Calculated properties

1. monoclinic LaPd2Y in Pm: rVV10+U unit-cell volume 98.43 Å³, number of atoms in the cell 4
2. trigonal Co2MnW in P3m1: r2SCAN meta-GGA unit cell volume (12 atoms) 148.9 Å³
3. stibnite diantimony trisulfide in Pnma: HSEsol unit cell volume 484.0 Å³, number of atoms in the cell 20
4. cubic AlCoRu6 in Pm-3: r2SCAN meta-GGA unit cell volume (Z = 1) 109.6 Å³, volume per atom 13.70 Å³